{"compound": "Fe", "space_group": "P63/mmc", "method": "DFT (r2SCAN)", "interband ε2 (0.5 eV)": 53, "interband ε2 (0.75 eV)": 42, "interband ε2 (1 eV)": 23, "interband ε2 (1.25 eV)": 16, "interband ε2 (1.5 eV)": 16, "interband ε2 (2 eV)": 17}
{"compound": "TlMoOCl4", "space_group": "C2", "system": "+1.5% biaxial strain parallel to (100)", "method": "optB86b-vdW+U", "net magnetic moment [μB per atom]": 0.1}
{"compound": "AlGa4AsSb4", "space_group": "R3m", "method": "DFT (PBEsol)", "density of states within about 0.4 eV of the Fermi level [states/eV per atom]": 0.052}
{"compound": "SnCsH", "space_group": "Ama2", "method": "DFT (PBEsol)", "lowest optical phonon at the zone centre (negative if imaginary) [cm⁻¹]": 39.75}
{"compound": "LiSnO5As", "space_group": "C2/c", "method": "DFT (r2SCAN)", "field gradient Vzz (As) [×10²¹ V/m²]": -1.99, "field gradient's asymmetry (As)": 0.95, "quadrupole coupling size (As) [MHz]": 14.9, "highest NQR line (As) [MHz]": 8.53}
{"compound": "Ba3SrCl4F4", "space_group": "P4mm", "method": "r2SCAN shifted to the HSE06 gap", "refractive index at 589 nm (across c)": 1.70, "refractive index at 589 nm (along c)": 1.69}
{"compound": "CoRuMn14", "space_group": "P4/mmm", "method": "MACE-MPA-0 (machine-learned potential)", "remark": "without LO-TO splitting", "highest zone-center phonon frequency [cm⁻¹]": 198}
{"compound": "AlTi3CN MAX phase", "space_group": "P-3m1", "method": "DFT (r2SCAN)", "formation energy [eV per atom]": -1.2}